Task: estimate the r2SCAN shifted to the HSE06 gap result for paradamite (Zn2(AsO4)(OH)).
Answer: n_∞ 1.74, ion-clamped dielectric constant 3.03, optical constant n at 589 nm 1.76, long-wavelength Δn 0.032, birefringence Δn at 589 nm 0.032 and Abbe no. 46
Experiment gives it a refractive index of 1.771 (paradamite, at 589 nm). Experiment gives Zn2(AsO4)(OH) (adamite, Pnnm) a size of the birefringence of 0.049 (at 589 nm).